Task: estimate the r²SCAN with HSE06 band edges result for the point defect Sr_Ag in AgZnPO4 (P21/c, monoclinic).
Answer: transition level above valence band (+1/-1) 3.02 eV and transition level below conduction band (+1/-1) 0.57 eV

Task: estimate the r2SCAN meta-GGA result for Co2NbIn (Fm-3m, cubic).
Answer: electrons per atom (filled shells, Co 3d) 7.8, band centre from the Fermi level (filled shells, Co 3d) -1.97 eV, electrons per atom (filled shells, Nb 4d) 4.4, band centre from the Fermi level (filled shells, Nb 4d) -2.65 eV, electrons per atom (filled shells, In 5s) 1.1 and band centre from the Fermi level (filled shells, In 5s) -6.98 eV

Task: estimate the r2SCAN meta-GGA result for CuCrHfS4 (Imma, orthorhombic).
Answer: rms displacement at 298 K (Hf, a) 0.094 Å, rms displacement at 298 K (Hf, b) 0.083 Å, rms displacement at 298 K (Hf, c) 0.095 Å, rms displacement at 298 K (S, a) 0.080 Å, rms displacement at 298 K (S, b) 0.083 Å and rms displacement at 298 K (S, c) 0.085 Å

Task: estimate the LDA (VWN) result for a film, in (0001) orientation, of Li (~15 Å thick).
Answer: density of states within about 0.2 eV of the Fermi level 0.528 states/eV per atom

Task: estimate the r2SCAN meta-GGA result for the neutral point defect V_Cu in Cu2ZnSnS4 (I-42m, tetragonal) (Cu-rich growth conditions).
Answer: unrelaxed formation energy 0.76 eV

Task: estimate the r2SCAN meta-GGA result for NdTbCu2O2Se2 (P4mm).
Answer: volume 17 Å³ per atom

Task: estimate the r²SCAN+rVV10 shifted to the HSE06 gap result for C7H6Cu2I2N2 (P21/c, monoclinic).
Answer: onset of direct absorption at 1 per μm 3.65 eV, calculated onset above band gap 0.04 eV, onset of direct absorption at 10 per μm 4.49 eV, direct absorption at 589 nm 0.00 per μm and efficiency of an ideal solar cell 0.5 μm thick by direct absorption 0.6 %

Task: estimate the r2SCAN meta-GGA result for YCoGe3 (I4mm, tetragonal).
Answer: interband ε2 (0.5 eV) 29, interband ε2 (0.75 eV) 45, interband ε2 (1 eV) 24, interband ε2 (1.25 eV) 29, interband ε2 (1.5 eV) 43 and interband ε2 (2 eV) 27